Simulation summary

Formula; Symmetry; Method; Hull distance [meV per atom]; Cohesive energy [eV/atom]; Electronic DOS g(EF) [per eV per atom]; Bare Sommerfeld coefficient [mJ/(mol K²)]; Crystal density [g cm⁻³]
Sc5PSe5; C2/m, #12; r2SCAN; 4; 5.21; 0.34; 8.9; 4.56